Computed values

Sr8InBi5 (I-4)
functional: r²SCAN+rVV10
strontium 4d density of states at the Fermi energy per eV per strontium atom: 0.17
indium 5s density of states at the Fermi energy per eV per indium atom: 0.004
indium 5p density of states at the Fermi energy per eV per indium atom: 1.36
bismuth 6s density of states at the Fermi energy per eV per bismuth atom: 0.003
bismuth 6p density of states at the Fermi energy per eV per bismuth atom: 0.33

Au2LaSr (Fm-3m, #225)
functional: DFT-r2SCAN
Drude plasma energy ħΩ_p: 4.86 eV
Fermi velocity v_F (rms): 5.68 ×10⁵ m/s
resistivity–mean free path product (ρλ): 12.4 ×10⁻¹⁶ Ω m²

BaLiGe2 (Pnma, #62)
functional: DFT-r2SCAN
TCR at room temperature: 0.36 % per K
ρ(77 K): 5.5 micro-ohm cm
8 nm wire resistivity at room temperature along the best of three axes: 50 micro-ohm cm
current-weighted electron mean free path at room temperature: 12 nm
τ_Drude (300 K): 17 fs
electronic heat conductivity λ_e at room temperature by the Wiedemann–Franz–Lorenz law: 21 W/m·K

K(110) on W2C(111) (ζ-Fe2N structure)
functional: r²SCAN+rVV10
work of interfacial separation per unit area: 1.25 J/m^2
work of adhesion (limited to the metal's work of cohesion): 0.265 J/m^2
contact angle θ: 0 deg
separation between the metal and substrate slabs: 1.92 Å